GGA-PBEsol predicts that AlRh5Ti2 in Pbam has a cell volume of 219.7 Å³, a number of formula units Z of 2 and a volume per atom of 13.73 Å³.

r²SCAN gives L12-ordered CuAu3 a conventional cell volume (Z = 1) of 64.58 Å³.

PET-OMat-S (machine-learned potential) predicts that GaSc6N7 in R-3 has a volume of the unit cell (hexagonal axes) of 476.0 Å³ and a number of atoms in the cell of 42.

HSE06 gives Co3RuTaTi in R3m a unit-cell volume (hexagonal axes, Z = 3) of 229.6 Å³.

HSE06 predicts that ordered Cd0.125Mg0.875S0.75Se0.25 in P3m1 has a unit cell volume (16 atoms) of 381.9 Å³.

r2SCAN+rVV10 gives Zr3VS8 in R-3m a unit cell volume (hexagonal axes, Z = 3) of 799.5 Å³.

r²SCAN predicts that CsLi3Pt8Al16 in R-3m has a unit cell volume (hexagonal axes, 84 atoms) of 1447 Å³ and a volume per atom of 17.23 Å³.

GGA-PBE gives Pt3In7 in Im-3m a cell volume of 887.2 Å³, a number of atoms in the cell of 40 and a volume per atom of 22.18 Å³.

HSE06 predicts that TaLaBa2O6 in R-3 has a unit-cell volume (hexagonal axes) of 482.3 Å³ and a number of atoms in the cell of 30.

GGA-PBE predicts that Sn2STe in P4/mmm has a cell volume V of 116.5 Å³ and a number of formula units Z of 1.

r2SCAN+rVV10 gives PtSr2O3 in Imm2 a unit-cell volume (12 atoms) of 180.8 Å³.

r²SCAN predicts that LiNbO3 in P-1 has a unit cell volume (Z = 2) of 123.0 Å³.

PET-OMAD-S (machine-learned potential) predicts that InP in Cmc21 has a unit cell volume (Z = 4) of 203.4 Å³.

r2SCAN+rVV10 gives Bi2BaO6 in Fddd a conventional cell volume of 1233 Å³, a number of atoms in the cell of 72 and a volume per atom of 17.13 Å³.

HISS+SOC gives double perovskite NbLuBa2O6 a unit cell volume (Z = 4) of 581.6 Å³.

revPBE+D3(BJ) predicts that GeO2 in I41/amd has a cell volume V (Z = 4) of 129.2 Å³.

GGA-PBE predicts that Ru5Nb3WTi in Pm has a unit cell volume (10 atoms) of 155.5 Å³.

GFN1-xTB (tight binding) predicts that Ga4NAs3 in R3m has a volume of the unit cell (hexagonal axes) of 507.5 Å³ and a number of formula units Z of 3.

PET-MAD-S 1.6 (machine-learned potential) predicts that chalcopyrite CuInSe2 in I-42d has a volume of the conventional unit cell (Z = 4) of 393.4 Å³ and a volume per atom of 24.59 Å³.

r²SCAN predicts that In2Sr2Ba3Se6 in R-3m has a conventional cell volume (hexagonal axes, Z = 3) of 1285 Å³.

PET-OMat-S (machine-learned potential) gives TiBaO3 in P63/mmc a unit-cell volume (10 atoms) of 151.9 Å³.

r2SCAN+rVV10 predicts that BiY2O2 in I4/mmm has a unit cell volume of 199.3 Å³ and a number of atoms in the cell of 10.

GGA-PBE predicts that LiSrAuSbAs in P4/nmm has a unit cell volume of 238.7 Å³ and a number of atoms in the cell of 10.

r²SCAN predicts that Sr3Pd4Sn2As2 in P-3m1 has a cell volume V (11 atoms) of 268.5 Å³ and a volume per atom of 24.41 Å³.

r2SCAN+rVV10 gives NbO5P in C2 a volume of the unit cell (Z = 2) of 165.5 Å³.

r2SCANh predicts that Mg3SrSiN4 in I41/a has a conventional cell volume of 1786 Å³, a number of formula units Z of 16 and a volume per atom of 12.40 Å³.

GGA-PBE predicts that RuSi2 in Fm-3m has a unit cell volume of 183.9 Å³ and a number of formula units Z of 4.

GGA-PBEsol gives GaCuAuLa in R3m a unit cell volume (hexagonal axes) of 245.0 Å³ and a number of formula units Z of 3.

GGA-PBEsol gives Ti4C3N in R-3m a volume of the conventional unit cell (hexagonal axes) of 233.8 Å³ and a number of formula units Z of 3.

r²SCAN predicts that In3Ti3Zr2 in Immm has a unit cell volume (Z = 2) of 325.9 Å³ and a volume per atom of 20.37 Å³.

GGA-PBE predicts that rutile RuO2 has a cell volume V (6 atoms) of 63.82 Å³.

r²SCAN predicts that KReF6 in R-3m has a conventional cell volume (hexagonal axes, 24 atoms) of 365.3 Å³.